Sr4Ru4O11 in Pm, monoclinic
functional: r2SCAN meta-GGA
total spin moment: 8.05 μB per formula unit

Li2CaYPd2SnSb in P-4m2, tetragonal
functional: r2SCAN+rVV10
magnetic moment per formula unit: 0.00 μB

NaCrGe2O6 in C2/c, monoclinic
functional: r2SCAN+rVV10
remark: the magnetic order is undecided
total magnetic moment: 3.0 μB per formula unit

ScTi13N16 in P4/mmm, tetragonal
functional: r2SCAN meta-GGA
magnetic moment per formula unit: 0.00 μB

Au4MnNiGe2S8 in Amm2, orthorhombic
functional: TM
remark: another spin order may be lower
total spin moment: 5.18 μB/formula unit

bixbyite In2O3 in Ia-3, cubic
functional: r2SCAN+U
magnetic moment per formula unit: 0.00 μB

Ba6Mg19Al4 in Immm, orthorhombic
functional: r2SCAN meta-GGA
remark: the magnetic order is undecided
magnetic moment: 0.90 μB/formula unit

Sr2CoPoO6 in P21/c, monoclinic
functional: r2SCAN+U
total magnetic moment: 0.00 μB per formula unit

Sc4ZrTiIn6 in I4/mmm
functional: r2SCAN meta-GGA
remark: doubtful: two programs disagree under PBEsol; another spin order may be lower
net magnetic moment: 3.33 μB/formula unit

IrCo5 in Amm2
functional: DFT-LDA
net moment: 8.28 μB/formula unit

rutile CrO2
functional: r2SCAN meta-GGA
total magnetic moment: 2.00 μB/formula unit

Co3Sn2S2 in R-3m, rhombohedral
functional: HSE06 hybrid DFT
total magnetic moment per formula unit: 3.00 μB

LiGaGe2O6 in R3, rhombohedral
functional: HSE06 hybrid DFT
total spin moment per formula unit: 0.00 μB

Cs3FeF5 in P4/mmm, tetragonal
functional: r2SCAN+U
net magnetic moment: 0.00 μB/formula unit

V2SnMoO8 in Immm
functional: WC
remark: another spin order may be lower
net moment per formula unit: 4.00 μB

Rb4AuS in R-3m
functional: r2SCAN+rVV10
remark: the magnetic order is undecided
magnetic moment: 0.77 μB per formula unit